ZnSnAsP (space group I212121, no. 24) | harmonic phonons in HSE06 (as a correction to r2SCAN's) | lattice vibrational entropy at 298 K from HSE06 harmonic phonons: 129.6 J/(mol K) | heat capacity at 298 K in the harmonic approximation (HSE06): 91.6 J/(mol K) | first phononic band gap edge ratio ω_top/ω_bottom from HSE06 (1 when there is no gap): 1.07 | highest Γ-point phonon frequency without LO-TO splitting (HSE06): 335 cm^-1 | wavenumber of the largest imaginary mode at the HSE06 level (written as negative, 0 if absent): 0 cm^-1 | HSE06 frequency of the softest zone-centre optic mode (negative when imaginary): 76 cm^-1